Simulation summary

OsCeRa2O6(100) surface (Fm-3m), on: cation | DFT-r2SCAN | energy change upon OH adsorption on a metal or metalloid ion: -0.82 eV